DFT results

Ba$_{4}$Zn$_{3}$HgAs$_{4}$ (P1, triclinic) | MACE-MPA-0 (machine-learned potential) | unit-cell volume 359.1 Å³ | number of atoms in the cell 12
Na$_{2}$CaBe$_{2}$F$_{8}$ (C2/c, monoclinic) | r²SCAN0 | unit-cell volume 606.3 Å³ | number of atoms in the cell 52 | volume per atom 11.66 Å³